{"formula": "matlockite-type SrFCl", "sg": "P4/nmm", "xc": "PET-OMAD-S (machine-learned potential)", "frequency of the lowest Γ-point optical mode (negative values denote imaginary frequencies) [1/cm]": 104.5, "mean coefficient of linear thermal expansion at room temperature [ppm/°C]": 20.05, "linear thermal expansion coefficient perpendicular to the c axis at room temperature [ppm/°C]": 31.42, "αc at room temperature [ppm/°C]": -2.695, "Grüneisen γ(300 K)": 1.580, "heat capacity Cp at room temperature [J/(mol K)]": 71.91}